{"compound": "Zr2NiCu3Al2", "space_group": "P3m1", "method": "r²SCAN", "volume [Å³/atom]": 15}